Calculations on CuAg2Zn (Imm2) with r²SCAN yield a mean Bader basin volume (Cu) of 12.9 Å³, a mean Bader basin volume (Ag) of 17.0 Å³ and a mean Bader basin volume (Zn) of 12.7 Å³. With r²SCAN, we obtain for Ga2AuCu6 (#71) a mean Bader basin volume (Cu) of 12.3 Å³, a mean Bader basin volume (Au) of 19.5 Å³ and a mean Bader basin volume (Ga) of 14.0 Å³. Calculations on V2Ni9Pt (P4/mmm) with r²SCAN yield a mean Bader basin volume (V) of 9.0 Å³, a mean Bader basin volume (Ni) of 11.0 Å³ and a mean Bader basin volume (Pt) of 16.6 Å³. Calculations on LiNa5Br6 (#12) with r2SCAN+rVV10 yield a mean Bader basin volume (Na) of 9.3 Å³, a mean Bader basin volume (Li) of 4.2 Å³ and a mean Bader basin volume (Br) of 41.0 Å³. Calculations on MnLaC (#2) with r²SCAN yield a mean Bader basin volume (La) of 24.1 Å³, a mean Bader basin volume (Mn) of 15.9 Å³ and a mean Bader basin volume (C) of 14.1 Å³. With r²SCAN, we obtain for GaZn6PdBa2 (#166) a mean Bader basin volume (Ba) of 29.1 Å³, a mean Bader basin volume (Pd) of 23.5 Å³, a mean Bader basin volume (Zn) of 19.4 Å³ and a mean Bader basin volume (Ga) of 25.0 Å³. With r²SCAN, we obtain for Pt12Mn3Sc (#123) a mean Bader basin volume (Sc) of 9.0 Å³, a mean Bader basin volume (Mn) of 9.6 Å³ and a mean Bader basin volume (Pt) of 17.0 Å³. With r²SCAN, we obtain for Sr3Cu11 (Immm) a mean Bader basin volume (Sr) of 19.7 Å³ and a mean Bader basin volume (Cu) of 17.6 Å³. Calculations on V2Se3 (#2) with r²SCAN yield a mean Bader basin volume (V) of 10.6 Å³ and a mean Bader basin volume (Se) of 26.7 Å³. Calculations on Ga6V5Hf (#65) with r²SCAN yield a mean Bader basin volume (Hf) of 14.9 Å³, a mean Bader basin volume (V) of 12.3 Å³ and a mean Bader basin volume (Ga) of 17.2 Å³. Calculations on CrZnRb2S4 (#70) with r2SCAN+rVV10 yield a mean Bader basin volume (Rb) of 28.9 Å³, a mean Bader basin volume (Zn) of 12.9 Å³, a mean Bader basin volume (Cr) of 10.3 Å³ and a mean Bader basin volume (S) of 33.6 Å³. With r2SCAN+rVV10, we obtain for Na2Po5 (#12) a mean Bader basin volume (Na) of 11.4 Å³ and a mean Bader basin volume (Po) of 45.5 Å³.